First-principles data

According to DFT-r2SCAN, Cu8As (I4/mmm) has a magnetic moment per formula unit of 0.00 μB.